formula  symmetry  functional  remark  result  experiment
orthorhombic ZrTiPdPtSi2  I212121, orthorhombic  Hartree-Fock  -  G_H 82.66 GPa; Hill Young's modulus E_H 212.7 GPa; maximum zone-centre vibrational frequency of the computational cell 371.6 1/cm; ΔH_mix relative to ZrTiPt2Si2 (P-4m2) and ZrTiPd2Si2 (P-4m2) -0.701 meV per atom; ν (Hill average) 0.286; v_L (polycrystal) 6.067 km/s  -
rhombohedral BaCaF2  R-3m, rhombohedral  SOGGA  -  G_H 18.01 GPa; Hill Young's modulus E_H 47.20 GPa; stiffness matrix element C11 66.77 GPa; stiffness matrix element C12 29.90 GPa; stiffness matrix element C13 27.32 GPa; stiffness matrix element C33 70.83 GPa  -
tetragonal MnFePtNi3  P4mm, tetragonal  MACE-MPA-0 (machine-learned potential)  -  G_H 74.98 GPa; Hill Young's modulus E_H 196.2 GPa; stiffness matrix element C11 279.6 GPa; stiffness matrix element C12 60.62 GPa; stiffness matrix element C13 156.6 GPa; stiffness matrix element C33 250.3 GPa  -
orthorhombic Rb4KI5  Immm, orthorhombic  PET-OMat-S+D3(BJ) (machine-learned potential)  -  G_H 5.29 GPa; Hill Young's modulus E_H 13.77 GPa; ν (Hill average) 0.301; v_L (polycrystal) 2.298 km/s; S-wave velocity of the polycrystalline material 1.225 km/s; Debye temperature from elastic constants 112.2 K  -
hexagonal ZrAu3  P63/mmc, hexagonal  EAM (force field)  -  G_H 18.57 GPa; Hill Young's modulus E_H 53.32 GPa; stiffness matrix element C11 161.2 GPa; stiffness matrix element C12 133.5 GPa; stiffness matrix element C13 112.8 GPa; stiffness matrix element C33 198.2 GPa  -
monoclinic Se (selenium)  P21, monoclinic  rev-vdW-DF2  -  G_H 11.00 GPa; Hill Young's modulus E_H 26.41 GPa; ν (Hill average) 0.201  Se (amorphous): Young's modulus 9.86 GPa (ultrasonic sound velocity), Poisson's ratio 0.322 (293 K); Se (trigonal gray, P3121): shear modulus 6.6 GPa (polycrystal)
Zn2Cd3S3Te2  C2  Stillinger-Weber (force field)  -  G_H 29.80 GPa; Hill Young's modulus E_H 77.08 GPa; maximum zone-centre vibrational frequency of the computational cell 425.8 1/cm; ΔH_mix relative to Zn5S3Te2 (C2) and Cd5S3Te2 (C2) 19.09 meV per atom; ν (Hill average) 0.293; v_L (polycrystal) 4.410 km/s  -
tetragonal MgLaSn  I4/mmm, tetragonal  SevenNet-0 (machine-learned potential)  -  G_H 16.47 GPa; Hill Young's modulus E_H 44.33 GPa; stiffness matrix element C11 72.98 GPa; stiffness matrix element C12 44.52 GPa; stiffness matrix element C13 32.30 GPa; stiffness matrix element C33 69.50 GPa  -
rhombohedral Zr6CSb  R-3, rhombohedral  MACE-MPA-0 (machine-learned potential)  -  G_H 42.00 GPa; Hill Young's modulus E_H 111.4 GPa; stiffness matrix element C11 172.7 GPa; stiffness matrix element C12 78.64 GPa; stiffness matrix element C13 72.46 GPa; stiffness matrix element C33 172.2 GPa  -
rhombohedral Zn5Se2Te3  R3m, rhombohedral  PET-OMAD-S+D3(BJ) (machine-learned potential)  -  G_H 24.65 GPa; Hill Young's modulus E_H 64.86 GPa; stiffness matrix element C11 97.22 GPa; stiffness matrix element C12 41.07 GPa; stiffness matrix element C13 36.66 GPa; stiffness matrix element C33 104.9 GPa  -
orthorhombic Ag2MgI4  Cmmm, orthorhombic  PET-OMAD-S+D3(BJ) (machine-learned potential)  -  G_H 12.63 GPa; Hill Young's modulus E_H 33.95 GPa; ν (Hill average) 0.344; v_L (polycrystal) 2.927 km/s; S-wave velocity of the polycrystalline material 1.428 km/s; Debye temperature from elastic constants 156.1 K  -
TiVP  Pmmn  MACE-MPA-0 (machine-learned potential)  doubtful  G_H 113.8 GPa; Hill Young's modulus E_H 289.4 GPa; stiffness matrix element C11 296.7 GPa; stiffness matrix element C12 187.2 GPa; stiffness matrix element C13 122.2 GPa; stiffness matrix element C33 456.3 GPa  -
Sb4TeSe5  Cm  rVV10  -  G_H 21.88 GPa; Hill Young's modulus E_H 54.91 GPa; ν (Hill average) 0.255; v_L (polycrystal) 3.406 km/s; S-wave velocity of the polycrystalline material 1.954 km/s; Debye temperature from elastic constants 209.7 K  -
monoclinic In2Sc3N5  C2/m, monoclinic  PET-MAD-S 1.6 (machine-learned potential)  -  G_H 124.8 GPa; Hill Young's modulus E_H 307.4 GPa; ν (Hill average) 0.232; v_L (polycrystal) 7.651 km/s; S-wave velocity of the polycrystalline material 4.521 km/s; Debye temperature from elastic constants 654.6 K  -
trigonal NaAgCdS2  P3m1, trigonal  GGA-PBEsol  -  G_H 14.76 GPa; Hill Young's modulus E_H 39.23 GPa; stiffness matrix element C11 78.94 GPa; stiffness matrix element C12 41.62 GPa; stiffness matrix element C13 18.81 GPa; stiffness matrix element C33 47.79 GPa  -
cubic HfRu2Ge  Fm-3m, cubic  r²SCAN  -  G_H 113.8 GPa; Hill Young's modulus E_H 294.0 GPa; stiffness matrix element C11 410.7 GPa; stiffness matrix element C12 148.4 GPa; stiffness matrix element C44 103.5 GPa; ν (Hill average) 0.292  -